Computed values

Task: estimate the r2SCAN result for the Rh-Bi compound Rh3Bi in Pm-3m.
Answer: states at the Fermi level per eV per atom of its element (Rh 4d) 0.46, states at the Fermi level per eV per atom of its element (Bi 6s) 0.022 and states at the Fermi level per eV per atom of its element (Bi 6p) 0.013

Q: What does r2SCAN give for the barium nickel germanide BaNiGe in P2_13?
A: The unscreened plasma energy of free electrons is 2.15 eV, the lowest plasmon is 11.36 eV, the sunlight absorbed by an opaque piece is 49 %, the daylight through a 10 nm film is 26 % and the mean interband ε2 from 800 to 2500 nm is 25.

Task: estimate the r2SCAN result for Hf2CrIr in Fm-3m.
Answer: mean Bader charge (Hf) 1.44 e, mean Bader charge (Cr) -0.26 e and mean Bader charge (Ir) -2.62 e

Q: What does r2SCAN+rVV10 give for the cesium indium neptunium bromide CsIn2NpBr6 in R3?
A: The site moments (Np) is 3.75 μB.

Task: estimate the r2SCAN+rVV10 result for the cesium lithium technetium iodide CsLiTcI6 in P312.
Answer: volume 44 Å³/atom

Task: estimate the r2SCAN with HSE06 band edges result for C(O) in Tb3ONSe2 in C2/m (remark: further charges may be stable; 4f levels left out).
Answer: transition level above valence band (+4/0) 1.32 eV, transition level below conduction band (+4/0) 1.61 eV, transition level above valence band (0/-1) 1.47 eV, transition level below conduction band (0/-1) 1.47 eV, transition level above valence band (-1/-2) 2.32 eV and transition level below conduction band (-1/-2) 0.61 eV

Q: What does r2SCAN give for the Sc-Pt-Sn compound Sc6PtSn2 in P-62m?
A: The nearest neighbours (Sc–Pt) is 2.71 Å and the nearest neighbours (Sc–Sn) is 3.03 Å.

Task: estimate the r2SCAN result for the Ni-Ir compound Ni3Ir in C2/m.
Answer: sizes of spin moments (with spin-orbit coupling, Ir) 0.51 μB and net spin moment (with spin-orbit coupling) 2.62 μB per formula unit

Q: What does r2SCAN give for the magnesium copper arsenide Mg2Cu6As5 in I4/mmm?
A: The width of hyperbolic range is 0.00 eV and the mean interband ε2 from 800 to 2500 nm is 39.

Q: What does r2SCAN give for the silver mercury phosphide Ag4HgP12 in P2_1/c?
A: The volume is 20 Å³/atom.

Q: What does r2SCAN give for Y4NiSeS2 in P2/m?
A: The electrons per atom (filled shells, S 3p) is 4.7 and the band centre from the Fermi level (filled shells, S 3p) is -4.95 eV.

Task: estimate the r2SCAN result for the Mo-Mn-Ni compound MoMnNi14 in P4/mmm.
Answer: magnetisation 0.76 T and spin polarisation at Fermi level -66 %

Q: What does r2SCAN+rVV10 give for the rubidium plutonium tin sulfide RbPuSnS3 in P2_1/m?
A: The site moments (Pu) is 4.72 μB.

Q: What does r2SCAN give for HfZrZn17 in R3m?
A: The elastic constant (C11) is 204 GPa, the elastic constant (C12) is 71.5 GPa, the elastic constant (C13) is 60.8 GPa, the elastic constant (C33) is 212 GPa, the elastic constant (C44) is 69.1 GPa and the elastic constant (C14) is -1.2 GPa.

Q: What does r2SCAN give for the Mn-Pd-Bi compound MnPd9Bi2 in P4/mmm?
A: The electrons per atom (filled shells, Mn 3d) is 5.4, the band centre from the Fermi level (filled shells, Mn 3d) is -3.02 eV, the electrons per atom (filled shells, Pd 4d) is 9.4, the band centre from the Fermi level (filled shells, Pd 4d) is -2.69 eV, the electrons per atom (filled shells, Bi 6s) is 1.7 and the band centre from the Fermi level (filled shells, Bi 6s) is -11.29 eV.

Q: What does r2SCAN+rVV10 give for PS in P21/c?
A: The gap slope with pressure is -205 meV/GPa, the calculated gap slope with log volume is 2.34 eV, the calculated least direct gap slope with log volume is 2.29 eV and the hydrostatic bulk modulus is 11.4 GPa.

Task: estimate the r2SCAN result for the yttrium aluminum carbide YAl3C3 in P6_3/mmc.
Answer: elastic constant (C11) 365 GPa, elastic constant (C12) 83.6 GPa, elastic constant (C13) 68.5 GPa, elastic constant (C33) 338 GPa and elastic constant (C44) 155 GPa

Task: estimate the r2SCAN result for the dysprosium iridium telluride Dy7Ir2Te2 in Imm2.
Answer: states at Fermi level with spin-orbit coupling 0.60 per eV per atom

Q: What does r2SCAN+rVV10 give for a KBi3O3SIF(107) slab in P2_1/m (remark: perhaps lowered by a distortion)?
A: The surface energy is 0.6 J/m2.

Task: estimate the r2SCAN result for V4CrOs in Cmmm.
Answer: shear modulus 117 GPa and Young's modulus 304 GPa

Q: What does r2SCAN+rVV10 give for Rb2K3LiI6 in C2/m?
A: The field gradient Vzz (Rb) is 1.06 ×10²¹ V/m², the field gradient's asymmetry (Rb) is 0.24, the quadrupole coupling size (Rb) is 3.43 MHz, the highest NQR line (Rb) is 1.73 MHz, the field gradient Vzz (Li) is -0.025 ×10²¹ V/m² and the field gradient's asymmetry (Li) is 0.27.

Q: What does PBEsol give for MgZn3Te4 in P-43m (+3% biaxial strain in the (110) plane) (remark: doubtful)?
A: The static permittivity is 11.

Task: estimate the PBEsol+DMFT result for ScPtCo4 in F-43m.
Answer: largest lasting moment of a d shell in the paramagnet 0.843 μB, largest instantaneous moment of a d shell 1.603 μB and mass enhancement of the quasiparticles 2.305

Q: What does r2SCAN+rVV10 give for Rb4Pt2AsP in Amm2?
A: The electrons per atom (filled shells, Rb 4p) is 6.0, the band centre from the Fermi level (filled shells, Rb 4p) is -12.41 eV, the electrons per atom (filled shells, Pt 5d) is 9.1, the band centre from the Fermi level (filled shells, Pt 5d) is -2.65 eV, the electrons per atom (filled shells, As 4s) is 1.7 and the band centre from the Fermi level (filled shells, As 4s) is -10.28 eV.

Task: estimate the r2SCAN+rVV10 result for the calcium indium telluride CaIn2Te4 in I422.
Answer: band centre from the valence band top (filled shells, Te 5p) -1.93 eV

Q: What does r2SCAN give for La5B2N6 in C2/m?
A: The resistivity times mean free path along worst axis is 179 ×10⁻¹⁶ Ω m².

Q: What does r2SCAN + spin-orbit coupling give for hole-type charge carriers in magnesium zinc phosphide Mg2ZnP2 in P3m1?
A: The highest power factor over relaxation time (300 K) is 9.7 ×10¹⁰ W/(m K² s), the highest power factor over relaxation time (600 K) is 32 ×10¹⁰ W/(m K² s) and the highest power factor over relaxation time (900 K) is 58 ×10¹⁰ W/(m K² s).

Task: estimate the r2SCAN result for the La-Cu-Ga compound LaCuGa3 in I4mm.
Answer: mean phonon frequency (La) 107 cm-1, mean phonon frequency (Cu) 159 cm-1 and mean phonon frequency (Ga) 143 cm-1

Q: What does r2SCAN give for Ti4Sn2CP in P-6m2 (periodic 2/2 multilayer)?
A: The density is 5.986 g/cm³, the mean distance to the nearest neighbour is 2.442 Å, the lattice constant a is 3.280 Å, the lattice constant c is 28.09 Å, the mean distance from P to its 6 nearest neighbours is 2.376 Å and the mean distance from C to its 6 nearest neighbours is 2.182 Å.

Task: estimate the r2SCAN+rVV10 result for LiPb(01-12) deposited on AgCd2GaS4(100).
Answer: shortest distance across 2.39 Å and interface dipole -0.80 eV

Task: estimate the r2SCAN+U result for the manganese iron fluoride MnFe2F8 in I-42m.
Answer: Neel temperature 287 K, mean field temperature 409 K, Curie Weiss temperature -461 K, magnon bandwidth 44 meV, fastest magnon speed 15 km/s and slowest magnon speed 12 km/s

Q: What does r2SCAN give for EuPdSbO6 in P-31c?
A: The energy above hull is 0.0 meV/atom, the cohesive energy is 4.59 eV/atom, the density is 6.72 g/cm³ and the formation energy with spin-orbit coupling is -1.717 eV/atom.